Computed values

## TiAg2Ga (P4/mmm)
PBEsol+DMFT results
electronic heat capacity coefficient γ: 13.716 mJ/(mol K²)

## orthorhombic zinc monoantimonide (ZnSb)
r2SCAN results
isochoric heat capacity (50 K): 22.4 J/(mol K)
isochoric heat capacity (100 K): 38.2 J/(mol K)
isochoric heat capacity (200 K): 46.4 J/(mol K)
isochoric heat capacity (298 K): 48.2 J/(mol K)
isochoric heat capacity (600 K): 49.4 J/(mol K)
isochoric heat capacity (1000 K): 49.8 J/(mol K)
measured: heat capacity 52.05 J/(mol K) (298 K)

## Cu₃Au₄ (I4/mmm)
r2SCAN results
energy above hull: 22 meV/atom
cohesive energy: 3.65 eV/atom
states at Fermi level: 0.28 per eV per atom
unenhanced Sommerfeld coefficient: 4.62 mJ/(mol K²)
density: 15.52 g/cm³
formation energy with spin-orbit coupling: -0.033 eV/atom

## CoPd₂Ni₅ (C2/m)
PBEsol+DMFT results
electronic heat capacity coefficient γ: 200.40 mJ/(mol K²)